compound & space group & theory & result \\
\hline
Zr2VNiGe2 & P-4m2 & DFT-LDA & volume of the conventional unit cell 93.88 Å³; number of atoms in the cell 6; volume per atom 15.65 Å³ \\
niobium(II) sulfide & Cmcm & HSE06 hybrid DFT & unit-cell volume 122.0 Å³; number of atoms in the cell 8; volume per atom 15.25 Å³ \\
KCu$_{2}$(SO$_{4}$)$_{2}$(OH)$_{2}$ & C2/m & r2SCAN meta-GGA & volume of the unit cell (34 atoms) 387.9 Å³ \\
Al$_{5}$N$_{3}$PAs & C222$_{1}$ & r2SCAN meta-GGA & unit cell volume 561.4 Å³; number of atoms in the cell 40 \\